{"compound": "BaMg2Te3", "space_group": "Pmn21", "method": "r²SCAN", "unit cell volume (72 atoms) [Å³]": 2688}
{"compound": "orthorhombic AlW₆", "space_group": "Fmmm", "method": "GFN1-xTB (tight binding)", "unit cell volume (28 atoms) [Å³]": 469.8, "volume per atom [Å³]": 16.78}
{"compound": "rhombohedral YIn₂Se₄", "space_group": "R3̄m", "method": "r²SCAN+rVV10", "unit cell volume (hexagonal axes) [Å³]": 612.6, "number of atoms in the cell": 21, "volume per atom [Å³]": 29.17}
{"compound": "cubic CsSrIrH₆", "space_group": "F4̄3m", "method": "PET-OMat-S+D3(BJ) (machine-learned potential)", "unit cell volume (Z = 4) [Å³]": 531.9}